{"formula": "Lu₂NCl₃", "sg": "P2₁/m, monoclinic", "xc": "HSE06", "volume of the unit cell (12 atoms) [Å³]": 258.8}
{"formula": "TlCaP₃O₉", "sg": "P6̄c2, hexagonal", "xc": "r²SCAN", "cell volume [Å³]": 433.2, "number of formula units Z": 2, "volume per atom [Å³]": 15.47}
{"formula": "Ga₂PSb", "sg": "P4̄m2, tetragonal", "xc": "GGA-PBEsol", "cell volume V [Å³]": 96.31, "number of formula units Z": 1}
{"formula": "Ge₇C", "sg": "Amm2, orthorhombic", "xc": "GGA-PBE", "unit cell volume (16 atoms) [Å³]": 333.4}